Simulation summary

r²SCAN predicts that CaMg3Se4 in Cm, #8 (ε_[010] = -3.6%, uniaxial) has a maximum distance from Mg to its first-shell neighbors of 2.660 Å and a mean strain normal to the load axis of 1.222 %.